According to r2SCAN, Eu2Si in Pnma has a ρ × λ (worst axis) of 191 ×10⁻¹⁶ Ω m² and a spin polarisation of the current of 100 %.

According to r2SCAN, Al2 Cu2 Ni1 Pd1 Zr2 in P4̄m2, tetragonal has a ρ × λ (worst axis) of 19.1 ×10⁻¹⁶ Ω m².

According to r2SCAN, Cu2 Mg4 Sr1 in P4₂/mnm, tetragonal has a ρ × λ (worst axis) of 16.1 ×10⁻¹⁶ Ω m².

At the r2SCAN level, Ga1 Ir1 Ni2 in P4/mmm, tetragonal shows a ρ × λ (worst axis) of 8.58 ×10⁻¹⁶ Ω m² and a spin polarisation of the current of 12 %.